Ce2Co12P7 (P-6) / r²SCAN / average Bader charge of Ce: 1.49 e / average Bader charge of Co: 0.14 e / average Bader charge of P: -0.67 e